Simulation summary

[DFT (r2SCAN)] RuTeSe (P2/m, monoclinic): cell volume (Z = 2) = 125.8 Å³
[DFT (r2SCAN)] Fe3Ni2 (P4/mmm): unit cell volume = 113.3 Å³, number of formula units Z = 2
[DFT (r2SCAN)] TiPdSi (P-62m, hexagonal): cell volume = 132.8 Å³, number of formula units Z = 3, volume per atom = 14.75 Å³
[vdW-DF-C09] Mg5SSe4 (I4/mmm, tetragonal): conventional cell volume = 401.8 Å³, number of formula units Z = 2
[PET-OMAD-S+D3(BJ) (machine-learned potential)] GeC7 (P-43m, cubic): unit cell volume = 55.92 Å³, number of formula units Z = 1
[HSE06+D3] AuAsS (P21/m, monoclinic): cell volume (6 atoms) = 128.1 Å³
[DFT-PBEsol] Au3AsS3 (R3c): volume of the unit cell (hexagonal axes, 42 atoms) = 865.6 Å³
[r2SCAN+rVV10] RbBe2I5 (P31m, trigonal): unit cell volume = 282.1 Å³, number of formula units Z = 1
[SevenNet-0+D3(BJ) (machine-learned potential)] Sn2PtS6 (C2/m, monoclinic): cell volume V = 371.8 Å³, number of atoms in the cell = 18
[HSE06+D3(BJ)] Sn4S6TeSe (P1, triclinic): cell volume = 285.3 Å³, number of formula units Z = 1, volume per atom = 23.78 Å³
[DFT (r2SCAN)] Eu3InN (Pm-3m, cubic): unit cell volume (5 atoms) = 129.6 Å³
[DFT-PBEsol] Cs2PdF6 (Fm-3m, cubic): cell volume (Z = 4) = 714.5 Å³
[r2SCAN+U] Li4NiPtO6 (C2): unit cell volume (24 atoms) = 205.2 Å³
[DFT (r2SCAN)] BaLa2SnO6 (R3, rhombohedral): unit-cell volume (hexagonal axes, Z = 3) = 507.0 Å³
[DFT (r2SCAN)] YIrP (I41md, tetragonal): unit cell volume = 223.9 Å³, number of formula units Z = 4
[DFT (r2SCAN)] Ba4SeTe3 (Pmmm, orthorhombic): unit cell volume = 337.9 Å³, number of formula units Z = 1
[DFT (r2SCAN)] ZnGeSiO5 (R3, rhombohedral): cell volume (hexagonal axes) = 539.0 Å³, number of formula units Z = 6
[rigid-ion Morse (force field)] SnO2 (P6222, hexagonal): unit cell volume (Z = 3) = 216.3 Å³
[DFT (r2SCAN)] BaTiIrO6 (P312, trigonal): cell volume V = 134.5 Å³, number of atoms in the cell = 9, volume per atom = 14.94 Å³
[DFT (r2SCAN)] Ti3CO (C2/c, monoclinic): unit cell volume = 466.8 Å³, number of atoms in the cell = 40
[DFT (r2SCAN)] Ti4Hg2AlN2 (R3m, rhombohedral): unit-cell volume (hexagonal axes, 27 atoms) = 389.9 Å³
[DFT (r2SCAN)] beta-BaCu4S3: volume of the conventional unit cell (Z = 4) = 581.4 Å³
[r2SCAN+rVV10] RbTlPbS2 (P21/m): volume of the conventional unit cell = 306.9 Å³, number of formula units Z = 2
[PET-OMat-S (machine-learned potential)] TlGeSbBr6 (P312, trigonal): unit cell volume = 342.8 Å³, number of atoms in the cell = 9
[rMS-RPBEl] Mg3Y2Sc (P4/mmm, tetragonal): unit cell volume (Z = 1) = 160.9 Å³
[DFT (r2SCAN)] La3Zn2Al3 (Cmcm, orthorhombic): cell volume (32 atoms) = 786.6 Å³
[r2SCAN+rVV10] NiAgBi2 (P-3m1, trigonal): cell volume V = 88.60 Å³, number of atoms in the cell = 4
[DFT (r2SCAN)] Ho2Pt8B (Amm2, orthorhombic): volume of the unit cell (Z = 2) = 355.3 Å³
[DFT-PBEsol] LiCu6In (P-6m2, hexagonal): volume of the conventional unit cell = 101.7 Å³, number of formula units Z = 1
[DFT (r2SCAN)] CaRu2Al9 (P6/mmm, hexagonal): unit cell volume = 204.4 Å³, number of atoms in the cell = 12
[optB88-vdW] NbP (P-6m2): volume of the conventional unit cell (2 atoms) = 32.62 Å³
[HISS] Na2I3BrF2 (I4mm): unit cell volume (16 atoms) = 467.1 Å³